Calculated properties

hybrid DFT (HSE06) gives InAl3N3As (Cm) a cell volume V of 256.9 Å³, a number of atoms in the cell of 16 and a volume per atom of 16.06 Å³. MACE-MPA-0 (machine-learned potential) gives Ba2TiSnO6 (P4mm) a unit cell volume (Z = 1) of 140.2 Å³. DFT (r2SCAN) gives ZnAlNS (Pca21) a unit-cell volume (16 atoms) of 228.3 Å³ and a volume per atom of 14.27 Å³. DFT (PBEsol) predicts that CsRbLiInCl6 (F-43m) has a unit cell volume (40 atoms) of 1048 Å³.